BaMg₈Ag₄ in I4/mmm, no. 139 by r2SCAN meta-GGA → ΔEf -0.14 eV per atom
CaZnPtGe₂ in I4̄m2, no. 119, (100) surface, thickness t = 4.2 Å by GGA-PBEsol (remark: doubtful) → D(E) averaged from about 0.2 eV below to about 0.2 eV above EF 0.401 states/eV per atom
Co3Pd in Immm by r2SCAN meta-GGA → D(E) averaged from about 0.4 eV below to about 0.4 eV above EF 0.780 states/eV per atom, degree of spin polarisation around EF -68.60 %, largest local magnetic moment (spin contribution) 2.082 Bohr magnetons
Ba₅Sb₂O₂ in C2/m, no. 12 by HSE06 hybrid DFT → theoretical band-gap energy 1.58 eV
Ag₂PuF₆ in Immm, no. 71 by r2SCAN meta-GGA → density-of-states mass of conduction electrons 39 m_e, CB effective density of states at 300 K 6e+21 cm^-3, energy separation to the next conduction band of the same spin 0.07 eV, hole effective mass 6.7 m_e, effective hole mass for density of states calculations 7.1 m_e, effective density of states in the valence band at 300 K 4.7e+20 cm^-3
zinc-blende SnC in F4̄3m, no. 216 by r2SCAN+rVV10 (remark: doubtful: it includes the strain energy of another functional's geometry) → mixing enthalpy (reference states: Sn and C, both in space group Fd3̄m) 679.8 meV atom⁻¹
Sr₂FePtO₆ in P2₁/c, no. 14 by r2SCAN+U → ΔEf -2.03 eV per atom
La₃Au₂N in Cmcm, no. 63 by r2SCAN meta-GGA (remark: metallic, and in good metals electrons carry most of the heat) → K/G 4.27, compressional wave velocity 3.16 km s⁻¹, transverse speed of sound 1.33 km s⁻¹, average acoustic velocity 1.51 km s⁻¹, θD 151 K, minimum lattice thermal conductivity 0.37 W/(m K)